Computed values

## tetragonal YScGa2N4 (space group P4mm)
PBEsol results
remark: doubtful
CBM effective mass: 0.26 m_e

## orthorhombic CuIrSiS4 (space group Imma)
r2SCAN results
CBM effective mass: 0.49 m_e

## orthorhombic RbBaCrF6 (space group Imma)
r2SCAN+U results
CBM effective mass: 2.10 m_e

## orthorhombic Ra2US4 (space group Pbam)
r2SCAN+rVV10 results
CBM effective mass: 3.50 m_e

## monoclinic CaTa2O6 (space group C2/m)
PBEsol results
CBM effective mass: 1.18 m_e

## tetragonal Cs2HgGeTe4 (space group I-42m)
r2SCAN+rVV10 results
CBM effective mass: 0.37 m_e

## triclinic C6H18HgMnN4Sb2Se5 (space group P-1)
r2SCAN+rVV10 results
CBM effective mass: 0.70 m_e

## orthorhombic MgPbTi2O6 (space group Pmm2)
LDA results
remark: doubtful
CBM effective mass: 0.93 m_e

## SrCdAsI (space group R-3m)
LDA results
CBM effective mass: 0.11 m_e

## tetragonal Np2O2BrCl (space group P4mm)
r2SCAN results
CBM effective mass: 1.40 m_e

## cubic NbIrPb (space group F-43m)
MN15-L results
CBM effective mass: 0.22 m_e

## orthorhombic Cd2AsCl (space group Pmma)
r2SCAN+rVV10 results
CBM effective mass: 0.17 m_e

## tetragonal Cu2GaAlSe4 (space group I-42m)
PBEsol results
remark: doubtful: the gap is so narrow that the bands may be inverted
CBM effective mass: 0.05 m_e

## trigonal AgZnIrF6 (space group P-31c)
r2SCAN results
CBM effective mass: 0.53 m_e

## orthorhombic Ba2ReO5 (space group Pnma)
r2SCAN results
CBM effective mass: 3.40 m_e

## rhombohedral BaCo2V2O8 (space group R-3)
r2SCAN+U results
CBM effective mass: 3.70 m_e

## monoclinic KGaP2O7 (space group P21/c)
r2SCAN results
CBM effective mass: 0.51 m_e

## Ag2ScAlO4 (space group P-3m1)
r2SCAN results
CBM effective mass: 0.53 m_e

## Lu2YBiO6 (space group R3)
PBEsol results
CBM effective mass: 1.28 m_e

## monoclinic C6H4ClNO (space group P21), ε_biax = +1% in the (100) plane
rVV10 results
remark: doubtful
CBM effective mass: 2.58 m_e

## CsRb3Cd2Ge2 (space group Pm)
r2SCAN results
CBM effective mass: 0.50 m_e

## triclinic C16H12Ag2N8 (space group P-1)
r2SCAN+rVV10 results
CBM effective mass: 8.30 m_e

## monoclinic MgCdHgTe3 (space group Cm)
r2SCAN results
CBM effective mass: 0.10 m_e

## rhombohedral Y3CrO6 (space group R-3)
r2SCAN+U results
CBM effective mass: 6.20 m_e